{"compound": "Fe4PdPt3", "space_group": "I4/mmm", "method": "PET-OMat-S (machine-learned potential)", "lowest optical phonon at the zone centre (negative if imaginary) [cm⁻¹]": 64.96}
{"compound": "YZnNiGe2", "space_group": "I-4m2", "method": "PBEsol", "lowest optical phonon at the zone centre (negative if imaginary) [cm⁻¹]": 55.98, "resistivity from phonons at 300 K (in the basal plane) [μΩ cm]": 14.70, "resistivity from phonons at 300 K (along c) [μΩ cm]": 21.37, "electron-phonon coupling constant λ": 0.219, "electrons' mean free path at 300 K [nm]": 13.45}
{"compound": "HgHf2Ti", "space_group": "P4/mmm", "method": "PBEsol", "lowest optical phonon at the zone centre (negative if imaginary) [cm⁻¹]": 75.19}
{"compound": "YCoIrGe2", "space_group": "I-4m2", "method": "PET-OMat-S (machine-learned potential)", "lowest optical phonon at the zone centre (negative if imaginary) [cm⁻¹]": 113.0}
{"compound": "CaHg2Sb2", "space_group": "P-3m1", "method": "LDA", "lowest optical phonon at the zone centre (negative if imaginary) [cm⁻¹]": 28.13}
{"compound": "ZrTiW2Si2", "space_group": "P4mm", "method": "HSE06", "lowest optical phonon at the zone centre (negative if imaginary) [cm⁻¹]": 121.1}
{"compound": "ZrS2", "space_group": "Pbca", "method": "PBEsol", "lowest optical phonon at the zone centre (negative if imaginary) [cm⁻¹]": 62.50}
{"compound": "BaZnOS (barium zinc oxysulfide)", "space_group": "P6_3mc", "method": "PBEsol", "lowest optical phonon at the zone centre (negative if imaginary) [cm⁻¹]": 50.06, "mean electronic relative permittivity": 5.148, "long-wavelength refractive index (mean over directions)": 2.269, "birefringence (extraordinary less ordinary index)": -0.243}
{"compound": "F (elemental fluorine)", "space_group": "R-3m", "system": "at 1 GPa", "method": "LDA", "lowest optical phonon at the zone centre (negative if imaginary) [cm⁻¹]": 32.44}
{"compound": "Zr2MoAu", "space_group": "Fm-3m", "system": "+2% biaxial strain in the (001) plane", "method": "EAM (force field)", "lowest optical phonon at the zone centre (negative if imaginary) [cm⁻¹]": 100.1}
{"compound": "Al4B3P7", "space_group": "Imm2", "method": "PBEsol", "lowest optical phonon at the zone centre (negative if imaginary) [cm⁻¹]": 87.64}
{"compound": "TaPd3", "space_group": "Pmmn", "method": "r2SCAN", "lowest optical phonon at the zone centre (negative if imaginary) [cm⁻¹]": 93.54}
{"compound": "InAl3Sb4", "space_group": "Pmm2", "method": "r2SCAN", "lowest optical phonon at the zone centre (negative if imaginary) [cm⁻¹]": 48.59, "mean electronic relative permittivity": 11.11, "long-wavelength refractive index (mean over directions)": 3.333}
{"compound": "LiZrPdAl", "space_group": "F-43m", "method": "PBEsol", "lowest optical phonon at the zone centre (negative if imaginary) [cm⁻¹]": 186.0, "birefringence (extraordinary less ordinary index)": 0.000}
{"compound": "CdHgSeTe", "space_group": "R3m", "method": "GAM", "lowest optical phonon at the zone centre (negative if imaginary) [cm⁻¹]": 18.90}
{"compound": "WPt5", "space_group": "P-62m", "system": "at 6 GPa", "method": "HSE06", "lowest optical phonon at the zone centre (negative if imaginary) [cm⁻¹]": 75.23}